First-principles data

| crystal | space group | theory | result |
|---|---|---|---|
| RbKAgSb | Ama2 | MACE-MPA-0 (machine-learned potential) | unit cell volume 592.2 Å³; number of formula units Z 4 |
| InGa4AlAs5N | P3 | r2SCAN | volume of the conventional unit cell 253.9 Å³; number of formula units Z 1; volume per atom 21.15 Å³ |
| AuC2N3 | Cmcm | rVV10 | conventional cell volume 340.3 Å³; number of formula units Z 4; volume per atom 14.18 Å³ |
| vacancy-ordered double perovskite Cs2PtI6 | - | HSE06 | unit cell volume (Z = 4) 1601 Å³; volume per atom 44.47 Å³ |
| MgNb2N4 | Cc | r2SCAN | cell volume V (28 atoms) 346.9 Å³ |
| Pb4Cu2Se5 | C2/m | r2SCAN | volume of the unit cell (22 atoms) 565.2 Å³ |
| Mg4Zr3TiO12 | P-1 | PBEsol | volume of the unit cell 219.5 Å³; number of formula units Z 1; volume per atom 10.97 Å³ |
| 2H-InAs | - | MACE-MPA-0 (machine-learned potential) | cell volume 118.9 Å³; number of formula units Z 2 |
| Cu4Sn | R-3m | vdW-DF-cx | conventional cell volume (hexagonal axes, 15 atoms) 202.2 Å³ |
| RbBiMo2O8 | Pccm | r2SCAN | unit cell volume (24 atoms) 383.0 Å³ |
| CSi7 | Pm | PBEsol | volume of the unit cell 137.2 Å³; number of atoms in the cell 8; volume per atom 17.14 Å³ |
| Y5MgPd6 | Immm | r2SCAN | unit cell volume 495.6 Å³; number of atoms in the cell 24 |